RbCuO (I4/mmm) | r²SCAN+U+rVV10 | shear modulus μ: 13 GPa | elastic modulus (E): 34 GPa
RbCO3 (R-3c) | LDA (remark: doubtful: it relaxed to a cell whose proportions differ from the given one's by over 8%) | min. optical phonon freq. at Γ (imag. as negative): -33.41 cm-1
Ti4SnC3 (P63/mmc) | r²SCAN+rVV10 | K_0: 190 GPa
Pmnb Li2MnSiO4 | r²SCAN+U | electron occupation of the 3d subshell per manganese atom: 5.2 | occupied Mn 3d band center relative to the valence band maximum: -1.94 eV | electron occupation of the 3p subshell per silicon atom: 0.9 | occupied Si 3p band center relative to the valence band maximum: -4.76 eV | electron occupation of the 2p subshell per oxygen atom: 5.3 | occupied O 2p band center relative to the valence band maximum: -3.20 eV
Y2CoSi (Amm2) | r²SCAN + spin-orbit coupling | spin-only saturation magnetization μ₀M_s: 0.12 T
AcZn2PN4 (I-42m) | r²SCAN shifted to the HSE06 gap + spin-orbit coupling | lowest photon energy with direct absorption coefficient α_dir ≥ 1 μm⁻¹: 3.45 eV | computed offset of the absorption onset above the band gap: 0.76 eV | lowest photon energy with direct absorption coefficient α_dir ≥ 10 μm⁻¹: 4.50 eV | coefficient of direct absorption for 589 nm light: 0.00 per μm | limiting efficiency of a 0.5-micrometre-thick solar cell based on the direct absorption spectrum: 1.8 %
BaBe2ZnB2O6F2 (P-3), at 4 GPa | PBE0 | computed direct gap E_g,dir: 8.463 eV
monoclinic ZrO2, substitutional C on the O site (C_{O}) | PBE0 (remark: the host may rearrange around C_O(+4)) | (4+/3+) transition level above the valence band: 2.96 eV
TiMnIrZn (F-43m) | r2SCAN | E_f: -0.5 eV per atom
AuCr4Se8 (F-43m) | r2SCAN | computed E_g^SOC: 0.00 eV
ScMg2Ru (P4mm) | r2SCAN | partial DOS of Sc 3d states at E_F per eV and Sc atom: 0.53 | partial DOS of Ru 4d states at E_F per eV and Ru atom: 0.36
YAg3P2S8 (C2/c), free carriers (electrons) | HSE06 + spin-orbit coupling | largest ratio of power factor to scattering time at 300 K: 11 ×10¹⁰ W/(m K² s) | largest ratio of power factor to scattering time at 600 K: 21 ×10¹⁰ W/(m K² s) | largest ratio of power factor to scattering time at 900 K: 24 ×10¹⁰ W/(m K² s)